Calculated properties

r2SCAN predicts that Ta3V8Al (R3m) has an energy above hull of 102 meV/atom, a cohesive energy of 5.48 eV/atom, a states at Fermi level of 1.04 per eV per atom, an unenhanced Sommerfeld coefficient of 29.4 mJ/(mol K²), a density of 9.17 g/cm³ and a formation energy with spin-orbit coupling of -0.083 eV/atom.
r2SCAN predicts that BaZn₂Al₂ (I4/mmm) has an energy above hull of 3 meV/atom, a cohesive energy of 2.71 eV/atom, a states at Fermi level of 0.39 per eV per atom, an unenhanced Sommerfeld coefficient of 4.60 mJ/(mol K²) and a density of 4.82 g/cm³.
r2SCAN predicts that Ti₂Co₃Sn (P3̄m1) has an energy above hull of 0.0 meV/atom, a cohesive energy of 4.86 eV/atom, a states at Fermi level of 0.26 per eV per atom, an unenhanced Sommerfeld coefficient of 3.66 mJ/(mol K²), a density of 7.88 g/cm³ and a formation energy with spin-orbit coupling of -0.390 eV/atom.
r2SCAN predicts that HfPd₇ (I4/mmm) has an energy above hull of 9 meV/atom, a cohesive energy of 4.87 eV/atom, a states at Fermi level of 0.73 per eV per atom, an unenhanced Sommerfeld coefficient of 13.76 mJ/(mol K²), a density of 12.45 g/cm³ and a formation energy with spin-orbit coupling of -0.489 eV/atom.
r2SCAN predicts that Zr₂Al₃ (Fdd2) has an energy above hull of 8 meV/atom, a cohesive energy of 5.00 eV/atom, a states at Fermi level of 0.49 per eV per atom, an unenhanced Sommerfeld coefficient of 5.75 mJ/(mol K²) and a density of 4.70 g/cm³. As measured, it has a density of 4.7 g/cm³ (X-ray density).
r2SCAN gives Fe12Ge3As2 (R32) an energy above hull of 86 meV/atom, a cohesive energy of 4.31 eV/atom, a states at Fermi level of 0.61 per eV per atom, an unenhanced Sommerfeld coefficient of 24.3 mJ/(mol K²) and a density of 7.80 g/cm³.
r2SCAN+rVV10 predicts that VMoTe₄ (Cm) has an energy above hull of 93 meV/atom, a cohesive energy of 3.83 eV/atom, a states at Fermi level of 0.31 per eV per atom, an unenhanced Sommerfeld coefficient of 4.44 mJ/(mol K²), a density of 7.30 g/cm³ and a formation energy with spin-orbit coupling of -0.329 eV/atom.
r2SCAN predicts that Mo₄ZnGeC₂ (P6̄m2) has an energy above hull of 106 meV/atom, a cohesive energy of 5.42 eV/atom, a states at Fermi level of 0.45 per eV per atom, an unenhanced Sommerfeld coefficient of 8.48 mJ/(mol K²) and a density of 8.57 g/cm³.
r2SCAN predicts that Ba2AgAu4Sn3 (P-4m2) has an energy above hull of 4 meV/atom, a cohesive energy of 3.64 eV/atom, a states at Fermi level of 0.39 per eV per atom, an unenhanced Sommerfeld coefficient of 9.3 mJ/(mol K²), a density of 9.82 g/cm³ and a formation energy with spin-orbit coupling of -0.605 eV/atom.
r2SCAN+rVV10 predicts that La₄SbTeSe₂ (Imma) has an energy above hull of 16 meV/atom, a cohesive energy of 5.44 eV/atom, a states at Fermi level of 0.50 per eV per atom, an unenhanced Sommerfeld coefficient of 9.44 mJ/(mol K²), a density of 6.43 g/cm³ and a formation energy with spin-orbit coupling of -1.982 eV/atom.
r2SCAN gives La₂Pt₄Ga₃As (P4̄m2) an energy above hull of 55 meV/atom, a cohesive energy of 5.26 eV/atom, a states at Fermi level of 0.52 per eV per atom, an unenhanced Sommerfeld coefficient of 12.2 mJ/(mol K²), a density of 11.36 g/cm³ and a formation energy with spin-orbit coupling of -1.045 eV/atom.
r2SCAN predicts that CuAg2Zn8 (C2/m) has an energy above hull of 39 meV/atom, a cohesive energy of 1.97 eV/atom, a states at Fermi level of 0.21 per eV per atom, an unenhanced Sommerfeld coefficient of 5.5 mJ/(mol K²) and a density of 8.50 g/cm³.